Simulation summary

Crystal, Space group, Method, Incompressibility [GPa]
ScTiP, "P4/nmm, tetragonal", r²SCAN, 126
RhPd2In4, I4/mmm, r²SCAN, 121
Ag₁₂Zn₁₂In₁₁NbSe₃₆, "Cm, monoclinic", r2SCAN+rVV10, 58
Sc3ON2, P63/mmc, r²SCAN, 198